At the sX-LDA level, KVS2O8 (C2/m) (remark: other calculations of this phase find no net moment) shows a total magnetic moment per formula unit of 2.00 μB. According to r²SCAN, Mn2Fe2Cu (P4/mmm) has a magnetic moment of 5.03 μB per formula unit. At the r2SCAN+rVV10 level, PbFCl-type BaHBr shows a magnetic moment per formula unit of 0.00 μB. According to r²SCAN, LiEu2Fe2N3 (C2/c, No. 15) has a magnetic moment of 14.0 μB per formula unit. According to r2SCAN+rVV10, NaNbS2 (P63/mmc) has a total spin moment of 0.00 μB per formula unit. According to HSE06+D3, Rb2RuSF4 (P4/mmm) has a magnetic moment of 2.0 μB/formula unit. According to r²SCAN, Sc5Ta2B12 (C2/m) has a magnetic moment per formula unit of 0.00 μB. According to PBEsol, VZr (Pm-3m, No. 221) (remark: not the ground state) has a net moment per formula unit of 1.92 μB. According to r2SCAN+rVV10, Sr6IrBi2 (P-62m, No. 189) has a magnetic moment per formula unit of 0.00 μB. At the PBEsol level, Ni2VGe (P63/mmc, No. 194) shows a total spin moment of 0.00 μB/formula unit. According to r2SCAN+rVV10, Ra3Pb2Se2 (R-3m) has a total spin moment of 0.00 μB per formula unit. According to PBEsol, V2OH2F2 (C2/c) (remark: another spin order may be lower) has a net magnetic moment of 4.00 μB/formula unit. At the r²SCAN level, delafossite-type CuNbN2 shows a net magnetic moment of 0.00 μB per formula unit. At the r2SCAN+D4 level, Y2N (R-3m, No. 166) shows a magnetic moment of 0.00 μB/formula unit. At the r²SCAN level, Ta5Ga3B (P63/mcm, No. 193) shows a magnetic moment of 0.00 μB per formula unit. According to r²SCAN, HfTa4C5 (I4/m) has a net moment per formula unit of 0.00 μB. According to r²SCAN, Sc4CuAl7 (R-3m, No. 166) (remark: the magnetic order is undecided) has a total spin moment of 0.90 μB per formula unit. According to r2SCAN+rVV10, LiSO3F (C2/m) has a magnetic moment of 0.00 μB per formula unit. At the r²SCAN level, LiY5Al3 (P63/mcm) (remark: the magnetic order is undecided) shows a magnetic moment per formula unit of 0.54 μB. According to r2SCAN+rVV10, K2LiAlP2 (Ibam, No. 72) has a net magnetic moment of 0.00 μB per formula unit. At the vdW-DF level, MnFe2PdNi2 (P4mm, No. 99) (remark: another spin order may be lower) shows a net magnetic moment of 10.67 μB per formula unit. According to PBEsol+SOC, USbTe (I4/mmm, No. 139) (remark: another spin order may be lower) has a total magnetic moment of 1.97 μB per formula unit. At the r²SCAN level, Nd4CuTe3 (Cmmm, No. 65) (remark: 4f moments left out; the magnetic order is undecided) shows a net magnetic moment per formula unit of 0.60 μB. According to r²SCAN, pyrope (Mg3Al2Si3O12) has a total magnetic moment of 0.00 μB/formula unit.